Calculated properties

Task: estimate the r2SCAN + spin-orbit coupling result for holes in Ge5Te4Se (I4/mmm) (remark: The undoped crystal's own electrons and holes change the coefficient by 10 μV/K or more up to 10¹⁸ per cm³ at 300 K, up to 10¹⁹ at 600 K and up to 10²⁰ at 900 K, and the second set's often at heavier doping and lower temperature too. Those values hang on the gap, and on giving electrons and holes the same relaxation time. r2SCAN usually makes a gap too narrow. HSE06 gives these bands a gap of 0.25 eV).
Answer: maximum PF/τ at 600 K 85 ×10¹⁰ W/(m K² s) and maximum PF/τ at 900 K 130 ×10¹⁰ W/(m K² s)